Simulation summary

Formula & Functional & Remark & Density [g/cm³] \\
\hline
amorphous Ge$_{24}$Te$_{76}$ & r2SCAN+rVV10 & a learned potential made the glass & 5.32 \\